Fe3Te (P63/mmc), (10-10) surface
functional: r2SCAN
surface energy γ: 0.39 J/m²

(116) LiIr₄Al₃ surface (I4/mmm)
functional: r2SCAN
surface energy γ: 2.58 J/m²

(12-30) Ba₃ScSbTeS₃ surface (P-3)
functional: r2SCAN+rVV10
surface energy γ: 0.71 J/m²

(001) Li₂Tl₂GeTe₄ surface (Ibam)
functional: r2SCAN+rVV10
surface energy γ: 0.29 J/m²

Pt4Ag (C2/m), (110) surface, 7.8 Å film
functional: PET-OMat-S (machine-learned potential)
surface energy γ: 1.71 J/m²

(231) PbGe₅O₁₂ surface (P2)
functional: r2SCAN
surface energy γ: 1.12 J/m²

(110) BaSi₆N₈ surface (Imm2), terminated by a half layer of Ba, with N beneath
functional: r2SCAN
surface energy γ: 1.95 J/m²

(11-20) CaHgBr₂ surface (R-3m), slab thickness = 4.1 Å
functional: HSE06
surface energy γ: 0.13 J/m²

(011) BPH₄ surface (Amm2)
functional: r2SCAN+rVV10
remark: may be polar
surface energy γ: 0.36 J/m²

La10Sn4O3 (I4/mmm), (100) surface
functional: r2SCAN
surface energy γ: 0.83 J/m²

(010) CdZn₂Se₃ surface (Cc), slab thickness = 18.4 Å
functional: Stillinger-Weber (force field)
surface energy γ: 0.87 J/m²

(010) CaRh₅As₃ surface (Cmcm)
functional: r2SCAN
remark: perhaps lowered by a distortion
surface energy γ: 1.22 J/m²

(100) orthorhombic lanthanum titanium trioxide surface, slab thickness = 11.2 Å
functional: r2SCAN+D3(BJ)-ATM
surface energy γ: 1.46 J/m²

(010) MnTaV₂O₈ surface (Cmmm), terminated by 2 O, with MnTaV₂O₄ beneath
functional: r2SCAN
surface energy γ: 0.61 J/m²

(102) Fe₅SiB₂ surface (I4/mcm)
functional: r2SCAN
surface energy γ: 2.35 J/m²

Tl9SbTe6 (I4), (301) surface
functional: r2SCAN+rVV10
surface energy γ: 0.37 J/m²